Computed values

Ag2ZnSnS4 [I-4] by r2SCAN -> magnetic moment per formula unit 0.00 μB